Calculated properties

We ran r2SCAN on Ba4Zn2Ta2O11 (I4/mmm) and found that its unit cell volume (38 atoms) is 542.3 Å³.